Calculated properties

According to r2SCAN+rVV10, Sc3Sb2Se (Immm) has a unit cell volume of 282.4 Å³ and a number of atoms in the cell of 12.

According to rVV10, Zr₂NbTe₆ (C2/m) has a unit cell volume (Z = 2) of 555.4 Å³.

According to mBEEF, A15 Nb3Ga (Pm-3n) has a cell volume V (Z = 2) of 135.1 Å³ and a volume per atom of 16.89 Å³.

According to rVV10, KRh₂P₂ (I4/mmm) has a cell volume V (Z = 2) of 202.7 Å³.

According to PBEsol, Ti3RuCN3 (R3m) has a conventional cell volume (hexagonal axes) of 231.8 Å³ and a number of formula units Z of 3.

At the LDA level, alpha-quartz SiO2 (P3221) shows a volume of the unit cell (9 atoms) of 102.7 Å³ and a volume per atom of 11.41 Å³.

At the MACE-MPA-0 (machine-learned potential) level, Zr₂MoN₃ (I4/mmm) shows a cell volume V of 140.2 Å³ and a number of atoms in the cell of 12.

At the MACE-MPA-0 (machine-learned potential) level, MnZnGe (I4/mmm) shows a unit cell volume of 177.6 Å³ and a number of atoms in the cell of 12.

According to r2SCAN, TiGeO₄ (Pmc2₁) has a unit-cell volume of 151.7 Å³, a number of formula units Z of 2 and a volume per atom of 12.64 Å³.

At the r2SCAN+rVV10 level, KSnO₂ (P1̄) shows a unit cell volume of 271.4 Å³, a number of formula units Z of 4 and a volume per atom of 16.96 Å³.

At the HSE06 level, HoPt3 (Pm-3m) shows a unit cell volume (4 atoms) of 67.36 Å³ and a volume per atom of 16.84 Å³.

At the MACE-MPA-0 (machine-learned potential) level, Zr₆GeBi₂ (P6̄2c) shows a volume of the unit cell of 406.4 Å³ and a number of formula units Z of 2.

According to r2SCAN, KSrNbO₄ (P1̄) has a unit cell volume of 245.4 Å³ and a number of formula units Z of 2.

At the PET-MAD-S 1.6 (machine-learned potential) level, Zr₃Ti₃Ge₂Si (P6̄2m) shows a volume of the conventional unit cell (Z = 1) of 163.5 Å³.

At the rigid-ion Morse (force field) level, Zn₂SnGeO₆ (R3) shows a volume of the unit cell (hexagonal axes) of 313.4 Å³ and a number of formula units Z of 3.

According to WC, Cs3H2F (Cmcm) has a cell volume of 687.7 Å³, a number of formula units Z of 4 and a volume per atom of 28.65 Å³.